Within r2SCAN+rVV10 with HSE06 band edges, Bi4Ge3O12(100) (I-43d) grown on LiCl(100) (Fm-3m) is found to have a valence offset (film less substrate) of 0.10 eV.

Within r2SCAN+rVV10 with HSE06 band edges, MgNb2O6(100) (Pbcn) grown on LaFeO3(110) (Pnma) is found to have a valence offset (film less substrate) of -0.80 eV and a conduction offset (film less substrate) of 0.73 eV.

C2/m As2Te3(001) on R-3m KDyS2(10-11) was studied in r2SCAN+rVV10 with HSE06 band edges (remark: 4f levels left out), where its valence offset (film less substrate) equals 1.26 eV and its conduction offset (film less substrate) equals -1.24 eV.

ZnS(110) (F-43m) grown on Lu2O3(110) (Ia-3) was studied in r2SCAN+rVV10 with HSE06 band edges, where its valence offset (film less substrate) equals 1.90 eV and its conduction offset (film less substrate) equals -0.42 eV.

LiOH(001) (P4/nmm) grown on BaTiO3(100) (P4mm) was studied in r2SCAN+rVV10 with HSE06 band edges, where its valence offset (film less substrate) equals -0.679 eV and its conduction offset (film less substrate) equals 2.22 eV.

SiC2N4(111) (Pn-3m) grown on AlF3(0001) (R-3c) was studied in r2SCAN+rVV10 with HSE06 band edges, where its valence offset (film less substrate) equals 5.91 eV and its conduction offset (film less substrate) equals 0.722 eV.

I-42d CuAlSe2(110) on P4/nmm SnO(001) was studied in r2SCAN+rVV10 with HSE06 band edges, where its valence offset (film less substrate) equals -0.62 eV and its conduction offset (film less substrate) equals 1.45 eV.

ZnSe(110) (F-43m) grown on BaO(100) (Fm-3m), coincidence cell 2 was studied in r2SCAN+rVV10 with HSE06 band edges, where its valence offset (film less substrate) equals 0.670 eV and its conduction offset (film less substrate) equals -0.215 eV.

ZnS(110) (F-43m) grown on Bi2Se3O10(100) (C2/c) was studied in r2SCAN+rVV10 with HSE06 band edges, where its valence offset (film less substrate) equals 2.02 eV.

Within r2SCAN+rVV10 with HSE06 band edges, F-43m ScPtSb(110) on F-43m GaSb(110) is found to have a valence offset (film less substrate) of 0.747 eV and a conduction offset (film less substrate) of 0.909 eV.

Within r2SCAN+rVV10 with HSE06 band edges, P63/mmc InGaO3(11-20) on Imma Zn2SnO4(001) [spinel (100)] is found to have a valence offset (film less substrate) of -0.83 eV and a conduction offset (film less substrate) of -0.35 eV.

HfZrO4(110) (P-1) [baddeleyite (110)] grown on ZnSnF6(11-20) (R-3) was studied in r2SCAN+rVV10 with HSE06 band edges, where its valence offset (film less substrate) equals 1.97 eV and its conduction offset (film less substrate) equals 1.01 eV.

P-4m2 AlInAs2(112) [zincblende (110)] on R3m MoS2(0001) was studied in r2SCAN+rVV10 with HSE06 band edges, where its valence offset (film less substrate) equals 0.290 eV and its conduction offset (film less substrate) equals 0.277 eV.

Bi2Se3(0001) (R-3m) grown on YVO4(100) (I41/amd) was studied in r2SCAN+rVV10 with HSE06 band edges, where its valence offset (film less substrate) equals 2.70 eV.

YPO4(110) (I41/amd) grown on HfSiO4(110) (I41/amd), coincidence cell 2 was studied in r2SCAN+rVV10 with HSE06 band edges, where its valence offset (film less substrate) equals -0.192 eV and its conduction offset (film less substrate) equals 0.388 eV.

Ag2ZnSnS4(001) (I-42m) grown on LaAlO3(100) (Pm-3m) was studied in r2SCAN+rVV10 with HSE06 band edges, where its valence offset (film less substrate) equals 1.45 eV and its conduction offset (film less substrate) equals -2.09 eV.

Tm2O2S(01-11) (P-3m1) grown on MgPdF6(01-12) (R-3) was studied in r2SCAN+rVV10 with HSE06 band edges (remark: 4f levels left out), where its valence offset (film less substrate) equals 3.35 eV and its conduction offset (film less substrate) equals 3.25 eV.

Within r2SCAN+rVV10 with HSE06 band edges, Te(10-10) (P3121) grown on Sr2GeSe4(100) (Ama2) is found to have a valence offset (film less substrate) of 0.87 eV and a conduction offset (film less substrate) of -1.35 eV.

F-43m SiC(110) on Fd-3m La2Zr2O7(110) was studied in r2SCAN+rVV10 with HSE06 band edges, where its valence offset (film less substrate) equals 1.34 eV and its conduction offset (film less substrate) equals -1.99 eV.

Within r2SCAN+rVV10 with HSE06 band edges, CdSe(110) (F-43m) grown on AlInAs2(100) (P-4m2) [zincblende (110)] is found to have a valence offset (film less substrate) of -0.804 eV and a conduction offset (film less substrate) of -0.812 eV.

Within r2SCAN+rVV10 with HSE06 band edges, GdScO3(100) (Pnma) grown on SiS2(110) (Ibam), coincidence cell 2 (remark: 4f levels left out) is found to have a valence offset (film less substrate) of 0.429 eV and a conduction offset (film less substrate) of 2.84 eV.

Within r2SCAN+rVV10 with HSE06 band edges, Immm Rb2PtS2(011) on Fm-3m ZrO2(111) is found to have a valence offset (film less substrate) of 3.10 eV and a conduction offset (film less substrate) of 0.52 eV.

Pnma LaRhO3(110) on P3221 SiO2(10-10) was studied in r2SCAN+rVV10 with HSE06 band edges, where its valence offset (film less substrate) equals 3.05 eV and its conduction offset (film less substrate) equals -2.67 eV.

Fm-3m K2Te(111) on Fd-3m CoCr2O4(111) was studied in r2SCAN+rVV10 with HSE06 band edges, where its valence offset (film less substrate) equals 0.0504 eV and its conduction offset (film less substrate) equals -1.02 eV.

Within HSE06, InGaAs2(112) (P-4m2) [zincblende (110)] grown on CdGeAs2(110) (I-42d), coincidence cell 3 (remark: not checked against measurements) is found to have a valence offset (film less substrate) of 0.03 eV and a conduction offset (film less substrate) of 0.16 eV.

Al2O3(100) (C2/m) grown on LaLuO3(100) (Pnma) was studied in r2SCAN+rVV10 with HSE06 band edges, where its valence offset (film less substrate) equals -0.39 eV and its conduction offset (film less substrate) equals -0.30 eV.

MoS2(0001) (P63/mmc) grown on PbS(111) (Fm-3m) was studied in r2SCAN+rVV10 with HSE06 band edges, where its valence offset (film less substrate) equals -1.16 eV.

Within r2SCAN+rVV10 with HSE06 band edges, KLaTe2(11-20) (R-3m) grown on BaO(100) (Fm-3m) is found to have a valence offset (film less substrate) of 1.45 eV and a conduction offset (film less substrate) of 0.18 eV.

Within r2SCAN+rVV10 with HSE06 band edges, P63mc InN(11-20) on P4/nmm SrHBr(001) is found to have a valence offset (film less substrate) of 0.63 eV and a conduction offset (film less substrate) of -3.46 eV.

CeO2(111) (Fm-3m) grown on Th3N4(0001) (R-3m) was studied in r2SCAN+rVV10 with HSE06 band edges, where its valence offset (film less substrate) equals -1.89 eV and its conduction offset (film less substrate) equals -0.65 eV.

Within HSE06, ZnSnP2(110) (I-42d) grown on Ge(110) (Fd-3m) (remark: not checked against measurements) is found to have a valence offset (film less substrate) of -0.85 eV and a conduction offset (film less substrate) of 0.15 eV.

Within HSE06, CuBr(110) (F-43m) grown on ZnSe(110) (F-43m) (remark: not checked against measurements) is found to have a valence offset (film less substrate) of 0.48 eV and a conduction offset (film less substrate) of 0.31 eV.